{"compound": "C14H10ClNO3S", "space_group": "P-1", "method": "r2SCAN+rVV10", "average net Bader charge per C atom [e]": 0.12, "average net Bader charge per H atom [e]": 0.09, "average net Bader charge per O atom [e]": -1.31, "average net Bader charge per N atom [e]": -1.40, "average net Bader charge per S atom [e]": 3.10, "average net Bader charge per Cl atom [e]": -0.26}
{"compound": "Ca2CuAu6", "space_group": "P-3m1", "method": "r2SCAN", "average net Bader charge per Ca atom [e]": 1.47, "average net Bader charge per Cu atom [e]": 0.20, "average net Bader charge per Au atom [e]": -0.52}
{"compound": "PdSe", "space_group": "P42/m", "method": "r2SCAN", "average net Bader charge per Pd atom [e]": 0.21, "average net Bader charge per Se atom [e]": -0.21}
{"compound": "Co3PdGa4", "space_group": "Pmmm", "method": "r2SCAN", "average net Bader charge per Co atom [e]": -0.27, "average net Bader charge per Pd atom [e]": -0.67, "average net Bader charge per Ga atom [e]": 0.37}
{"compound": "GeSi2P4", "space_group": "P-42m", "method": "r2SCAN", "average net Bader charge per Ge atom [e]": 0.70, "average net Bader charge per Si atom [e]": 1.96, "average net Bader charge per P atom [e]": -1.16}
{"compound": "Na2LiCuF6", "space_group": "P21/c", "method": "r2SCAN", "average net Bader charge per Na atom [e]": 0.91, "average net Bader charge per Li atom [e]": 0.92, "average net Bader charge per Cu atom [e]": 1.74, "average net Bader charge per F atom [e]": -0.75}
{"compound": "PdSeIBr", "space_group": "P-1", "method": "r2SCAN+rVV10", "average net Bader charge per Pd atom [e]": 0.20, "average net Bader charge per Se atom [e]": 0.14, "average net Bader charge per I atom [e]": -0.11, "average net Bader charge per Br atom [e]": -0.22}
{"compound": "ordered Ni3In0.5Al0.5", "space_group": "P4/mmm", "method": "r2SCAN", "average net Bader charge per Ni atom [e]": -0.43, "average net Bader charge per In atom [e]": 0.55, "average net Bader charge per Al atom [e]": 2.02}
{"compound": "Sc5As3", "space_group": "Pnma", "method": "r2SCAN", "average net Bader charge per Sc atom [e]": 1.32, "average net Bader charge per As atom [e]": -2.10}
{"compound": "SnSbO4", "space_group": "I41md", "method": "r2SCAN", "average net Bader charge per Sn atom [e]": 2.53, "average net Bader charge per Sb atom [e]": 2.56, "average net Bader charge per O atom [e]": -1.27}
{"compound": "K2PuS3", "space_group": "C2/m", "method": "r2SCAN+rVV10", "average net Bader charge per K atom [e]": 0.80, "average net Bader charge per Pu atom [e]": 1.98, "average net Bader charge per S atom [e]": -1.20}
{"compound": "LaYNi2Si4", "space_group": "Amm2", "method": "r2SCAN", "average net Bader charge per La atom [e]": 1.45, "average net Bader charge per Y atom [e]": 1.71, "average net Bader charge per Ni atom [e]": -0.86, "average net Bader charge per Si atom [e]": -0.36}